{"formula": "WBi3", "sg": "Pmma", "xc": "r²SCAN+rVV10", "volume of the unit cell (Z = 20) [Å³]": 2334, "volume per atom [Å³]": 29.18}
{"formula": "hexagonal BeAuAs", "sg": "No. 186", "xc": "AM05", "volume of the unit cell [Å³]": 100.8, "number of atoms in the cell": 6, "volume per atom [Å³]": 16.79}
{"formula": "tetragonal BiZnBaF", "sg": "No. 129", "xc": "PBEsol+D3", "volume of the unit cell (Z = 2) [Å³]": 186.3}
{"formula": "cubic Cu2Au", "sg": "No. 225", "xc": "GGA-PBE", "volume of the unit cell [Å³]": 208.0, "number of atoms in the cell": 12, "volume per atom [Å³]": 17.34}
{"formula": "triclinic Cs2C14As3", "sg": "No. 2", "xc": "r²SCAN+rVV10", "volume of the unit cell [Å³]": 1436, "number of atoms in the cell": 76, "volume per atom [Å³]": 18.89}
{"formula": "tetragonal Al4Pt2RhAg", "sg": "No. 99", "xc": "GGA-PBEsol", "volume of the unit cell [Å³]": 115.4, "number of atoms in the cell": 8}
{"formula": "triclinic SnCu2KF8", "sg": "No. 2", "xc": "r²SCAN+U", "volume of the unit cell [Å³]": 179.3, "number of atoms in the cell": 12}
{"formula": "tetragonal Ga4P2BiSb", "sg": "No. 115", "xc": "GGA-PBEsol", "volume of the unit cell [Å³]": 197.7, "number of formula units Z": 1}
{"formula": "rhombohedral ZrNa3SbO6", "sg": "No. 167", "xc": "r²SCAN", "volume of the unit cell (hexagonal axes, Z = 6) [Å³]": 886.4}
{"formula": "orthorhombic Mo2WTa2", "sg": "No. 69", "xc": "EAM (force field)", "volume of the unit cell (20 atoms) [Å³]": 329.3}
{"formula": "cubic WCa3O6", "sg": "No. 225", "xc": "r²SCAN", "volume of the unit cell (40 atoms) [Å³]": 551.0, "volume per atom [Å³]": 13.77}
{"formula": "monoclinic NaCuSO4F", "sg": "No. 15", "xc": "r²SCAN+U+rVV10", "volume of the unit cell [Å³]": 362.9, "number of formula units Z": 4}
{"formula": "orthorhombic AsO2", "sg": "No. 33", "xc": "r²SCAN+rVV10", "volume of the unit cell [Å³]": 250.6, "number of formula units Z": 8}
{"formula": "CrB-type YGe", "xc": "r²SCAN", "volume of the unit cell (Z = 4) [Å³]": 181.9}
{"formula": "trigonal BiAlCl6", "sg": "No. 149", "xc": "HSE06+D3", "volume of the unit cell (Z = 1) [Å³]": 226.5}
{"formula": "hexagonal SnCuRu2", "sg": "No. 194", "xc": "r²SCAN", "volume of the unit cell [Å³]": 127.8, "number of atoms in the cell": 8}
{"formula": "tetragonal PdRuLaSi2", "sg": "No. 119", "xc": "PET-MAD-S 1.6 (machine-learned potential)", "volume of the unit cell (Z = 2) [Å³]": 178.9, "volume per atom [Å³]": 17.89}
{"formula": "pyrochroite (Mn(OH)2)", "sg": "P-3m1", "xc": "GGA-PBE", "volume of the unit cell (Z = 1) [Å³]": 46.85}
{"formula": "hexagonal BaSb", "sg": "No. 189", "xc": "SCAN+rVV10", "volume of the unit cell (12 atoms) [Å³]": 515.0}
{"formula": "orthorhombic CdMgB4H16", "sg": "No. 35", "xc": "GGA-PBEsol", "volume of the unit cell [Å³]": 383.9, "number of atoms in the cell": 44}
{"formula": "rhombohedral Zn2HgCd2Se5", "sg": "No. 160", "xc": "GAM", "volume of the unit cell (hexagonal axes, 30 atoms) [Å³]": 873.0}
{"formula": "monoclinic NiFeBa2F8", "sg": "No. 8", "xc": "PET-OMat-S (machine-learned potential)", "volume of the unit cell [Å³]": 378.0, "number of atoms in the cell": 24}
{"formula": "LiS8", "sg": "P-1", "xc": "LDA", "volume of the unit cell [Å³]": 172.1, "number of formula units Z": 1, "volume per atom [Å³]": 19.12}
{"formula": "C14H24Si2", "sg": "C2/m", "xc": "r²SCAN+D3(BJ)-ATM+SOC", "volume of the unit cell [Å³]": 769.4, "number of atoms in the cell": 80, "volume per atom [Å³]": 9.618}
{"formula": "orthorhombic perovskite InLaO3", "xc": "AM05", "volume of the unit cell [Å³]": 279.0, "number of atoms in the cell": 20}
{"formula": "SrCaTi2O6", "sg": "Cmcm", "xc": "MACE-MPA-0 (machine-learned potential)", "volume of the unit cell [Å³]": 474.9, "number of formula units Z": 4, "volume per atom [Å³]": 11.87}
{"formula": "orthorhombic InBiBa2Se5", "sg": "No. 36", "xc": "rVV10", "volume of the unit cell [Å³]": 1135, "number of atoms in the cell": 36}
{"formula": "Ni3GaP3", "sg": "P63/mmc", "xc": "r²SCAN+rVV10", "volume of the unit cell [Å³]": 185.6, "number of formula units Z": 2}
{"formula": "calcium ferrite-type Al2CaO4", "xc": "r²SCAN+rVV10", "volume of the unit cell [Å³]": 261.8, "number of atoms in the cell": 28}
{"formula": "tetragonal Mn2Li2OTe2", "sg": "No. 139", "xc": "r²SCAN", "volume of the unit cell [Å³]": 260.8, "number of atoms in the cell": 14, "volume per atom [Å³]": 18.63}
{"formula": "trigonal GaCoRbF6", "sg": "No. 149", "xc": "MACE-MPA-0 (machine-learned potential)", "volume of the unit cell (9 atoms) [Å³]": 156.2}
{"formula": "hexagonal WCl3", "sg": "No. 193", "xc": "r²SCAN+U+rVV10", "volume of the unit cell (8 atoms) [Å³]": 201.9}